Pb2Si15O32 [P1] / DFT (r2SCAN) / unit cell volume: 765.4 Å³ / number of atoms in the cell: 49
GaAgPdSc [F-43m] / DFT (r2SCAN) / unit cell volume (16 atoms): 267.0 Å³ / volume per atom: 16.69 Å³
Al2Ni [I41/amd] / EAM (force field) (remark: doubtful: it relaxed to a cell whose proportions differ from the given one's by over 8%) / cell volume V (12 atoms): 190.0 Å³
monoclinic CrBiO3 / DFT (PBE) / cell volume V: 483.2 Å³ / number of formula units Z: 8